[CHGNet 0.3.0+D3(BJ) (machine-learned potential)] inverse perovskite Ca3SnO: unit cell volume = 110.6 Å³, number of formula units Z = 1, volume per atom = 22.12 Å³
[DFT (r2SCAN)] Au2Ga2SeS3 in Cm: unit cell volume = 393.2 Å³, number of formula units Z = 2
[DFT (PBEsol)] tetragonal MoO2: unit cell volume (6 atoms) = 67.38 Å³, volume per atom = 11.23 Å³
[DFT (PBE)] ErCo12B6 in R-3m: unit cell volume (hexagonal axes) = 561.4 Å³, number of formula units Z = 3